Simulation summary

[PBEsol+DMFT] TaCo₃ [P6₃/mmc], (0001) face, 6.2 Å film: linear specific heat coefficient γ = 36.316 mJ/(mol K²)
[PBEsol+DMFT] Ta₂Nb₃Hg [Cmmm]: linear specific heat coefficient γ = 13.410 mJ/(mol K²)